Computed values

compound; theory; remark; calculated E_g including tail states [eV]
a-Si26.2Sr10.7O63.1; HSE06; a learned potential made the glass; 5.531
a-Al18Si15.8Mg3.8O62.4; HSE06; a learned potential made the glass; 5.657